DFT results

the magnesium tin nitride MgSnN₂ (space group I4₁/amd) was studied in GGA-PBEsol (remark: doubtful), where its direction-averaged hole mass mh (harmonic mean) equals 0.872 mₑ.
A freestanding sheet of CaPS₃ (space group R3̄) (thickness 1 layer) was studied in rVV10, where its direction-averaged hole mass mh (harmonic mean) equals 2.033 mₑ.